Simulation summary

GaRuMn<sub>3</sub>V<sub>3</sub> in R-3m, No. 166; r2SCAN; unit cell volume (hexagonal axes) 323.0 Å³; number of atoms in the cell 24; volume per atom 13.46 Å³
NiPtAl2 in P4/mmm; r2SCAN; unit cell volume (Z = 1) 52.80 Å³
TiAsS in Immm, No. 71; r2SCAN; unit cell volume 201.8 Å³; number of formula units Z 4
Sr3Ga2S6 in I4/mmm; vdW-DF; unit cell volume 568.0 Å³; number of formula units Z 2
ZnHgCs<sub>2</sub>F<sub>6</sub> in Fm-3m, No. 225; r2SCAN; unit cell volume 674.8 Å³; number of atoms in the cell 40
BeCu<sub>2</sub>O<sub>3</sub> in I-4m2, No. 119; r2SCAN+U; unit cell volume 112.4 Å³; number of atoms in the cell 12
HfTe in P-6m2; PBEsol; unit cell volume (Z = 1) 45.28 Å³; volume per atom 22.64 Å³
Hf2Rh2Zn in P4/mbm; PET-OMat-S (machine-learned potential); unit cell volume 179.1 Å³; number of formula units Z 2; volume per atom 17.91 Å³
ZrAg<sub>2</sub>TeO<sub>6</sub> in R-3, No. 148; r2SCAN; unit cell volume (hexagonal axes) 369.0 Å³; number of atoms in the cell 30
Al<sub>2</sub>In<sub>2</sub>N<sub>3</sub>Sb in Cm, No. 8; HSE06; unit cell volume (Z = 2) 270.9 Å³
In<sub>2</sub>Ti<sub>2</sub>N in R-3m, No. 166; rev-vdW-DF2; unit cell volume (hexagonal axes) 249.8 Å³; number of atoms in the cell 15
Al<sub>3</sub>V<sub>12</sub>Ge in Pmmm, No. 47; r2SCAN; unit cell volume (16 atoms) 221.1 Å³; volume per atom 13.82 Å³
In<sub>2</sub>MgLu in Cmcm, No. 63; r2SCAN; unit cell volume 371.0 Å³; number of formula units Z 4
Ca2BiBr in C2/c; r2SCAN; unit cell volume (32 atoms) 1049 Å³; volume per atom 32.77 Å³
Au<sub>3</sub>Rb in P-62m, No. 189; r2SCAN; unit cell volume (4 atoms) 121.5 Å³
PbSbAsO<sub>6</sub> in P312, No. 149; SevenNet-0 (machine-learned potential); unit cell volume 128.7 Å³; number of formula units Z 1